A neutral Sn interstitial in Mg4GaSn3 [P4/mmm] (32-atom cell) was studied in HSE06 hybrid DFT (remark: doubtful), where its density of states within about 0.4 eV of the Fermi level equals 0.381 states/eV per atom.
Within r2SCAN meta-GGA, TaNb₆Au [Amm2] (remark: metallic, and in good metals electrons carry most of the heat) is found to have a bulk over shear modulus of 3.47, a longitudinal sound speed of 4.87 km/s, a transverse sound speed of 2.22 km/s, a mean sound speed of 2.50 km/s, a Debye temperature of 285 K and a minimum lattice thermal conductivity of 0.76 W/(m K).
Within r2SCAN meta-GGA, ordered In₀.₈Ga₀.₂As(112̄0) surface [R3m] (slab thickness = 8.5 Å) is found to have a surface ionization energy of 5.2 eV.
VMn₂Co [Fm3̄m] was studied in r2SCAN meta-GGA (remark: metallic, and in good metals electrons carry most of the heat), where its bulk over shear modulus equals 1.91, its longitudinal sound speed equals 5.80 km/s, its transverse sound speed equals 3.22 km/s, its mean sound speed equals 3.58 km/s, its Debye temperature equals 460 K and its minimum lattice thermal conductivity equals 1.3 W/(m K).
TaSnSSe3 [P3m1] (+4.5% shear strain between [11-20] and [1-100]) was studied in HSE06+D3(BJ), where its theoretical band gap equals 0.0 eV.
ordered Mg₀.₇₅Cd₀.₂₅Se [P4̄3m] was studied in AMSET without the carriers' screening of phonons (r²SCAN's bands fitted to HSE06's, with spin-orbit coupling), where its mobility of holes at 600 K by AMSET equals 5 cm²/(V s), its peak power factor with holes at 600 K by AMSET equals 7.6 μW/(cm K²), its Seebeck coefficient with 10¹⁹ holes per cm³ at 600 K by AMSET equals 481 μV/K, its peak figure of merit with holes at 600 K for an assumed lattice equals 0.34, its mobility of holes at 600 K by AMSET along the second-best axis equals 5 cm²/(V s) and its rate at which polar phonons scatter holes in the pure crystal at 600 K equals 272.1 per ps.
C₈H₂₀Cu₂I₂N₄S₄ [P1̄] (under 2 GPa) was studied in M06, where its theoretical smallest direct gap equals 4.002 eV.
Within r2SCAN meta-GGA, Sr2Nb2O7 [Cmc21] is found to have an energy above hull of 0.0 meV/atom, a cohesive energy of 6.50 eV/atom and a density of 5.15 g/cm³. In experiments on it, the density is 5.206 g/cm³ (from XRD lattice parameters).
Within r2SCAN meta-GGA, V₂Rh₅Ge [Pbam] is found to have a largest atomic moment of 1.17 μB, a magnetisation of 0.00 T, a size of the spin polarisation at Fermi level of 0.00 % and a lead of parallel spins over the best other order of -4 meV per magnetic atom.
SrCaZnSbAs [Cmc2₁] (absolute temperature 600 K) was studied in r²SCAN+rVV10, where its lattice thermal conductivity within one 100 nm grain (a) equals 1.1 W/(m K), its lattice thermal conductivity within one 100 nm grain (b) equals 0.65 W/(m K) and its lattice thermal conductivity within one 100 nm grain (c) equals 0.84 W/(m K).
RhPt₄Cu₇ [P3̄m1] was studied in r2SCAN meta-GGA, where its resistivity times mean free path along worst axis equals 19.4 ×10⁻¹⁶ Ω m² and its spin polarisation of current equals 14 %.
K₂Fe₂O(C₂O₄)₂Cl₂·4H₂O [Fdd2] was studied in r²SCAN+U+rVV10, where its field gradient Vzz (Cl) equals 6.62 ×10²¹ V/m², its field gradient's asymmetry (Cl) equals 0.46, its quadrupole coupling size (Cl) equals 13.1 MHz and its highest NQR line (Cl) equals 6.77 MHz.
Rb₂SnBr₄ [Cmmm] was studied in r²SCAN+rVV10, where its energy above hull equals 63 meV/atom, its cohesive energy equals 3.05 eV/atom, its density equals 3.33 g/cm³ and its formation energy with spin-orbit coupling equals -1.459 eV/atom.
Within Slack's formula on r²SCAN's elastic constants, scheelite zirconium germanate is found to have a lattice thermal conductivity at 300 K by Slack's formula of 10.71 W/(m K).
ordered Na₁.₅Li₀.₅CN₂ [R3̄] was studied in r2SCAN meta-GGA (remark: without LO-TO splitting), where its top optical phonon equals 2064 cm⁻¹.
Within r2SCAN meta-GGA, AlNbO₄ (aluminum niobate) [Pbcn] is found to have a hole Frohlich coupling of 3.42, a hole polaron binding of 300 meV and a mean longitudinal polar phonon of 83 meV.
Within r²SCAN+rVV10, BaSrMgTe₃ [Pnma] (absolute temperature 300 K) is found to have a lattice thermal conductivity within one 100 nm grain (a) of 0.72 W/(m K), a lattice thermal conductivity within one 100 nm grain (b) of 1.2 W/(m K) and a lattice thermal conductivity within one 100 nm grain (c) of 0.61 W/(m K).
Within r2SCAN meta-GGA, AgPbF₆ [P1̄] is found to have a Neel temperature of 11 K, a mean field temperature of 19 K, a Curie Weiss temperature of -7.4 K, a magnon bandwidth of 13 meV, a fastest magnon speed of 6.4 km/s and a slowest magnon speed of 0.95 km/s.
CaNbF₆(100) surface [C2/m] (F termination above CaNbF₄) was studied in r2SCAN meta-GGA, where its filled surface states above valence top equals 0.36 eV and its tensile surface stress averaged over directions equals 0.2 N/m.
Ba₂SnSe₃F₂ [Pnma] was studied in HSE06 hybrid DFT, where its electronic permittivity equals 4.60, its refractive index equals 2.14, its birefringence equals 0.141, its reflectance below the gap equals 0.132 and its electronic polarisability equals 26.4 Å³ per formula unit.
SnGe₅ [P3m1] (under 1.5 GPa) was studied in SevenNet-l3i5 (machine-learned potential), where its lowest optical phonon at the zone centre (negative if imaginary) equals 44.36 cm⁻¹.
Sr₂Au₃ZnGe₄ [P4̄m2] was studied in r2SCAN meta-GGA, where its superconducting gap equals 0.22 meV, its gap spread equals 31 %, its London penetration depth equals 53 nm, its coherence length equals 430 nm, its Sommerfeld coefficient with phonon enhancement equals 13 mJ/(K² mol of formula units) and its states of both spins at Fermi level equals 0.33 per eV per atom.
Rh₂ZnGe(100) surface [Fm3̄m] (a half-occupied layer of ZnGe termination above 2 Rh) was studied in r2SCAN meta-GGA, where its tensile surface stress averaged over directions equals 2.4 N/m.
Li₂MoCl₆ [R3̄] was studied in r²SCAN+U+rVV10, where its other spins edge below the valence band top equals 0.69 eV and its other spins edge above the conduction band bottom equals 1.30 eV.